DFT results

PbAt2, 2D sheet, bilayer, 0° twist, At over deeper-lying At; r²SCAN+rVV10; bilayer binding energy 0.196 J/m²